| crystal | space group | theory | remark | result |
|---|---|---|---|---|
| SrHfP2O8 | P-3 | HSE06 | - | calculated band gap 6.38 eV |
| V2C/Si(111) | - | r2SCAN with HSE06 band edges | this method failed its lab check | φBn 0.42 eV; φBp 0.70 eV |